DFT results

Compound & Symmetry & Method & Result \\
\hline
PbLa$_2$F$_8$ & C2/m & r2SCAN shifted to the HSE06 gap + SOC & index of refraction at 36° to the a-axis for a wavelength of 589 nm 1.70; refractive index along the b axis at 589 nm 1.73; index of refraction at 589 nm for light polarized 13° from the c-axis 1.73 \\
MnAs$_2$O$_6$ & P-31m & r2SCAN+U shifted to the HSE06 gap & n(E ⊥ c) at 589 nm 1.95; RI at 589 nm (along c) 1.89 \\
Os2OF8 & C2/m & r2SCAN+rVV10 shifted to the HSE06 gap & index of refraction at 23° to the a-axis for a wavelength of 589 nm 1.72; refractive index along the b axis at 589 nm 1.80; index of refraction at 589 nm for light polarized 23° from the c-axis 2.71 \\
RbBa$_2$Ni$_2$F$_{11}$ & I4/mmm & r2SCAN+U shifted to the HSE06 gap & n(E ⊥ c) at 589 nm 1.61; RI at 589 nm (along c) 1.54 \\
Ag$_2$RhF$_8$ & C2/m & r2SCAN shifted to the HSE06 gap & refractive index along the b axis at 589 nm 2.46; index of refraction at 589 nm for light polarized 20° from the c-axis 2.99; index of refraction at 15° to the a-axis for a wavelength of 589 nm 6.45 \\
Rb$_2$HgTiS$_4$ & Fddd & r2SCAN+rVV10 shifted to the HSE06 gap & index of refraction for a-polarized light (589 nm) 2.35; refractive index along the b axis at 589 nm 2.27; RI at 589 nm (along c) 2.27 \\
ordered K$_{0.5}$Li$_{1.5}$O & P2$_1$/c & r2SCAN shifted to the HSE06 gap & RI at 589 nm (along c) 1.64; refractive index along the b axis at 589 nm 1.65; index of refraction for a-polarized light (589 nm) 1.72 \\
YHSe & P-6m2 & r2SCAN shifted to the HSE06 gap & n(E ⊥ c) at 589 nm 2.92; RI at 589 nm (along c) 2.93 \\
Ca$_3$In$_2$P$_4$ & Pnnm & r2SCAN shifted to the HSE06 gap & index of refraction for a-polarized light (589 nm) 3.22; refractive index along the b axis at 589 nm 3.45; RI at 589 nm (along c) 3.34 \\
CoSnF$_4$ & P-1 & r2SCAN+U shifted to the HSE06 gap & index of refraction at 589 nm for light polarized 45° from the c-axis 1.76; index of refraction at 27° to the a-axis for a wavelength of 589 nm 1.80; index of refraction at 10° to the b-axis for a wavelength of 589 nm 1.86 \\
Ba$_2$Ti$_3$O$_8$ & C2/m & r2SCAN shifted to the HSE06 gap & index of refraction at 4° to the a-axis for a wavelength of 589 nm 2.04; refractive index along the b axis at 589 nm 2.14; n(589 nm) nearly ⊥ ab 2.17 \\
AgAlO$_2$ & R3m & r2SCAN shifted to the HSE06 gap & n(E ⊥ c) at 589 nm 2.19; RI at 589 nm (along c) 2.33 \\
LiPbPaS$_4$ & Imma & r2SCAN+rVV10 shifted to the HSE06 gap & index of refraction for a-polarized light (589 nm) 2.51; refractive index along the b axis at 589 nm 2.74; RI at 589 nm (along c) 2.76 \\
Fr$_2$PdAs$_2$ & Cmcm & r2SCAN+rVV10 shifted to the HSE06 gap & index of refraction for a-polarized light (589 nm) 3.17; refractive index along the b axis at 589 nm 4.18; RI at 589 nm (along c) 4.94 \\
Fe(N$_2$H$_5$)$_2$(SO$_4$)$_2$ & P-1 & r2SCAN+U+rVV10 shifted to the HSE06 gap & index of refraction at 589 nm for light polarized 28° from the c-axis 1.64; index of refraction at 45° to the b-axis for a wavelength of 589 nm 1.66; index of refraction at 34° to the a-axis for a wavelength of 589 nm 1.66 \\
MnVF$_6$ & P-1 & r2SCAN+U shifted to the HSE06 gap & index of refraction at 45° to the b-axis for a wavelength of 589 nm 1.66; index of refraction at 36° to the a-axis for a wavelength of 589 nm 1.88; index of refraction at 47° to the b-axis for a wavelength of 589 nm 2.01 \\
LaCuW$_2$O$_8$ & P-1 & r2SCAN shifted to the HSE06 gap & index of refraction at 589 nm for light polarized 12° from the c-axis 2.09; index of refraction at 14° to the a-axis for a wavelength of 589 nm 2.28; index of refraction at 30° to the b-axis for a wavelength of 589 nm 2.42 \\
MgAl$_3$SiO$_6$(BO$_3$) & Pnma & r2SCAN shifted to the HSE06 gap & index of refraction for a-polarized light (589 nm) 1.57; refractive index along the b axis at 589 nm 1.59; RI at 589 nm (along c) 1.60 \\
C$_{10}$H$_{16}$Cl$_2$N$_4$ & C2/c & r2SCAN+rVV10 shifted to the HSE06 gap & refractive index along the b axis at 589 nm 1.65; index of refraction at 10° to the a-axis for a wavelength of 589 nm 1.67; n(589 nm) nearly ⊥ ab 1.78 \\
Ag$_3$NbO$_4$ & Pmn2$_1$ & r2SCAN shifted to the HSE06 gap & index of refraction for a-polarized light (589 nm) 2.20; refractive index along the b axis at 589 nm 2.17; RI at 589 nm (along c) 2.19 \\
Bi$_6$TeO$_{12}$ & R-3 & r2SCAN shifted to the HSE06 gap & n(E ⊥ c) at 589 nm 2.36; RI at 589 nm (along c) 2.45 \\
SrZnSnF$_6$ & P312 & r2SCAN shifted to the HSE06 gap & n(E ⊥ c) at 589 nm 1.67; RI at 589 nm (along c) 1.65 \\
C$_{12}$H$_8$CuN$_4$S$_2$ & C2/c & r2SCAN+rVV10 shifted to the HSE06 gap & index of refraction at 589 nm for light polarized 33° from the c-axis 1.68; refractive index along the b axis at 589 nm 1.99; index of refraction at 36° to the a-axis for a wavelength of 589 nm 2.12 \\
SmYGeI$_2$ & P3m1 & r2SCAN+rVV10 shifted to the HSE06 gap & n(E ⊥ c) at 589 nm 1.98; RI at 589 nm (along c) 3.35 \\
La2NiIrO6 & P-1 & r2SCAN+U shifted to the HSE06 gap & index of refraction at 589 nm for light polarized 47° from the c-axis 2.14; index of refraction at 61° to the b-axis for a wavelength of 589 nm 2.39; index of refraction at 28° to the a-axis for a wavelength of 589 nm 2.54 \\
BeCN$_2$ & I-4m2 & r2SCAN shifted to the HSE06 gap & n(E ⊥ c) at 589 nm 1.64; RI at 589 nm (along c) 2.47 \\
C20H22O4 & C2 & r2SCAN+rVV10 shifted to the HSE06 gap & index of refraction at 23° to the a-axis for a wavelength of 589 nm 1.56; index of refraction at 589 nm for light polarized 26° from the c-axis 1.94; refractive index along the b axis at 589 nm 1.95 \\
BaPa$_2$O$_6$ & P-3m1 & r2SCAN shifted to the HSE06 gap & n(E ⊥ c) at 589 nm 2.13; RI at 589 nm (along c) 2.22 \\
ZnSiP & C2/m & r2SCAN shifted to the HSE06 gap & refractive index along the b axis at 589 nm 3.39; RI (589 nm, ⊥ bc plane) 3.56; RI at 589 nm (along c) 4.12 \\
KYGe2Br8 & P-1 & r2SCAN+rVV10 shifted to the HSE06 gap & index of refraction at 41° to the a-axis for a wavelength of 589 nm 2.01; index of refraction at 589 nm for light polarized 25° from the c-axis 2.11; index of refraction at 44° to the b-axis for a wavelength of 589 nm 2.17 \\
HgGa4P4Se & R3m & r2SCAN shifted to the HSE06 gap & n(E ⊥ c) at 589 nm 3.37; RI at 589 nm (along c) 3.54 \\
Na5S5U & C2/m, #12 & r2SCAN shifted to the HSE06 gap & index of refraction at 6° to the a-axis for a wavelength of 589 nm 2.17; n(589 nm) nearly ⊥ ab 2.20; index of refraction at 3° to the b-axis for a wavelength of 589 nm 2.21 \\